With r2SCAN+rVV10, we obtain for C₁₂H₁₂Ho₂N₂O₁₆ in P1̄ a bulk modulus of 36 GPa.
Calculations on the Y-Pd-Pt-Al compound YPdPtAl in P3̄m1 with DFT (r2SCAN) yield an ε_2^inter(3 eV) of 9.9 and an ε_2^inter(5 eV) of 5.8.
With r2SCAN+DMFT at 600 K, paramagnetic, we obtain for Ba₃WN₃ (barium tungsten nitride) in P6₃/m a DMFT mass enhancement of 1.00, a DMFT instantaneous local magnetic moment of 1.566 μB, a long-lived local magnetic moment (DMFT) of 0.05 μB and a DMFT gap in the paramagnetic phase of 0.0 eV.
Calculations on the Nb-Co-Zn compound NbCo₂Zn in Fm3̄m (under biaxial strain of +2.4% in the (001) plane, other dimensions fixed) with DFT (r2SCAN) yield a minimum optical phonon frequency ω_min at the Γ point (imaginary modes negative) of 186.7 1/cm.
Calculations on Rb₅TlCl₆ (rubidium thallium chloride) in C2/m with r2SCAN+rVV10 yield a vibrational Helmholtz free energy at 50 K of 16 meV/atom, a vibrational Helmholtz free energy at 100 K of 7 meV/atom, a vibrational Helmholtz free energy at 200 K of -25 meV/atom, a vibrational Helmholtz free energy at 298 K of -69 meV/atom, a vibrational Helmholtz free energy at 600 K of -249 meV/atom and a vibrational Helmholtz free energy at 1000 K of -548 meV/atom.
Calculations on Mg₄SnN₄ (magnesium tin nitride) in P1̄ with r2SCAN shifted to the HSE06 gap yield a refractive index extrapolated to infinite wavelength of 2.30, an electronic dielectric constant of 5.27, a refractive index n (λ = 589 nm) of 2.52, a Δn(λ → ∞) of 0.108, an optical birefringence at 589 nm of 0.175 and a direct-transition absorption onset at α = 1 × 10⁴ cm⁻¹ of 1.82 eV.
Calculations on NO₂BrF₄ in Pnma with r2SCAN+rVV10 shifted to the HSE06 gap yield a direct-transition absorption onset at α = 1 × 10⁴ cm⁻¹ of 4.28 eV, a theoretical energy difference ΔE (absorption onset minus band gap) of 0.07 eV, a direct-transition absorption onset at α = 10 × 10⁴ cm⁻¹ of 4.34 eV, an optical absorption coefficient for vertical transitions at a wavelength of 589 nm of 0.00 per μm and a maximum theoretical PV efficiency for a 0.5-micrometer-thick absorber (direct absorption only) of 0.0 %.
With r2SCAN+U, we obtain for TlMnVF6 in C2 a main component V_zz of the EFG tensor at V of 7.61 ×10²¹ V/m², a V-site field-gradient asymmetry parameter of 0.61, a magnitude of e²qQ/h at the V site of 9.57 MHz and a highest zero-field quadrupole resonance frequency of the V nuclei of 1.97 MHz.
Calculations on the La-Sc compound La₄Sc in R3̄m (under 0.5 GPa) with DFT (r2SCAN) yield a minimum optical phonon frequency ω_min at the Γ point (imaginary modes negative) of 26.00 1/cm.
With DFT (PBEsol), we obtain for CaAlSi in Imma a bulk modulus of 68 GPa.
Calculations on Cd₅ZnS₄Te₂ in P1 with AK13 yield an effective mass of electrons of 0.23 m₀.
With DFT (r2SCAN), we obtain for Mg₂CdAs₂ (magnesium cadmium arsenide) in P3m1 a V/N of 21.7 Å^3/atom.